W4STe7 [#156] by rev-vdW-DF2 → volume of the conventional unit cell (12 atoms) 292.7 Å³